Simulation summary

Task: estimate the strained cells' levels (r²SCAN, without spin-orbit coupling) result for SrNiO3 [C2/m] (temperature: 600, bands: hse06, carriers: electrons, doping: 19).
Answer: conduction-band deformation potential 0.9 eV

Q: What does strained cells' levels (r²SCAN, without spin-orbit coupling) give for rhombohedral ordered Sn0.75Ge0.25Te [R3m] (temperature: 600, bands: hse06, carriers: electrons, doping: 19)?
A: The conduction-band deformation potential is 2.3 eV.

Q: What does strained cells' levels (r²SCAN, without spin-orbit coupling) give for cubic ordered Cd0.75Zn0.25S [P-43m]?
A: The conduction-band deformation potential is 4.5 eV.

Task: estimate the strained cells' levels (r²SCAN, without spin-orbit coupling) result for CdInSbTe [Pmn21] (temperature: 600, bands: hse06, carriers: electrons, doping: 19).
Answer: conduction-band deformation potential 6.2 eV

Task: estimate the strained cells' levels (r²SCAN, without spin-orbit coupling) result for ottemannite Sn2S3.
Answer: conduction-band deformation potential 2.1 eV